First-principles data

crystal; space group; system; method; remark; result
NaIr2Si2; #139; -; r2SCAN meta-GGA; -; enthalpy of formation -0.68 eV atom⁻¹
Ge2Sb2Te5; P3m1; -; r2SCAN+D4, averaged at 300 K; -; average effective mass of holes 0.40 m_e
Pb2ZrNbO6; #99; -1.2% biaxial strain in the (001) plane; SevenNet-l3i5 (machine-learned potential); -; "energy difference ΔE with respect to the unstrained lattice 2.406 meV/atom; half-trace of the in-plane stress tensor (compression negative) -1.817 GPa"
KPbLuF6; #36; -; DFT (PBE); -; atomic volume 15.7 Å^3/atom
K2Mg(CO3)2; R-3m; -; r2SCAN meta-GGA; -; enthalpy of formation -2.06 eV atom⁻¹
Zr2VCN2; #156; -; r2SCAN meta-GGA; -; c-axis resistivity scaling figure of merit (ρ0λ) 21.85 10⁻¹⁶ Ω m²
Mg4Mo3O13; #121; -; DFT (PBE); -; net magnetization 0.00 μB per atom
LiZn4As3; #166; -; DFT (PBE); -; enthalpy of formation -0.26 eV atom⁻¹
In2GaN3; P-3m1; -; PET-OMat-S (machine-learned potential); -; atomic volume 12.0 Å^3/atom
CaMg4In5; #83; -; r2SCAN meta-GGA; -; atomic volume 23.7 Å^3/atom
Zr2Br5Cl3; P1; -; PBE+D3(BJ); doubtful; hole conductivity effective mass (directional harmonic mean) 1.600 m_e
NaMn4HO4; #82; -; HSE06 hybrid DFT; -; calculated minimum direct band gap 3.13 eV
PbICl; #216; -; HSE06 hybrid DFT; -; calculated minimum direct band gap 3.60 eV
B2NP; #122; -; GFN1-xTB (tight binding); -; electron effective mass m* 0.69 m_e
Cs2SrP6; #175; start: r²SCAN; GW (G0W0@r2SCAN); -; calculated Eg 1.77 eV
rhombohedral KNbO3; R3m; -0.75% biaxial strain in the (0001) plane; HSE06@PBE; -; calculated lowest direct bandgap 4.744 eV
TaPt2Al; P4/mmm; -; DFT (PBEsol); -; "ρ 16.49 g/cm3; average distance from each atom to its closest neighbor 2.683 angstrom; a-axis lattice constant 2.865 angstrom; lattice parameter c 7.336 angstrom; mean Pt-site bond distance (CN = 14) 2.906 angstrom"
TaW2Mo; #216; -; r2SCAN meta-GGA; -; "e-ph coupling constant 0.206; mean free path of electrons at 300 K 20.97 nm"
Rb2Pt3Se4; #69; -; HSE06 hybrid DFT; -; calculated Eg 1.86 eV
NiAs-type ScTe; -; -; r2SCAN+rVV10; -; "minimum directional plasma frequency 2.76 eV; ħω_p (largest principal component) 3.96 eV; root mean square Fermi velocity 3.83 10⁵ m/s; ρλ product 19.1 10⁻¹⁶ Ω m²; product of bulk resistivity and mean free path along the most favourable axis 12.4 10⁻¹⁶ Ω m²; ρλ along the worst axis 26.2 10⁻¹⁶ Ω m²"
Ba4Nb10O25; I-4; -; r2SCAN meta-GGA; -; "transparency bandwidth above the lowest plasmon energy 3.22 eV; width of the hyperbolic energy window 0.00 eV; CIELAB chroma C*ab 21; CIE 1976 lightness (L*) 46; color coordinate a* 18; color coordinate b* 11"
zinc-blende AlP; F-43m; -; DFT (PBEsol); -; atomic volume 20.5 Å^3/atom
Sc4C3; #166; -; DFT (PBEsol); -; atomic volume 15.7 Å^3/atom
Tl2Se2S; #36; -; r2SCAN+rVV10; without LO-TO splitting; maximum zone-center phonon frequency (no LO-TO splitting) 345 cm⁻¹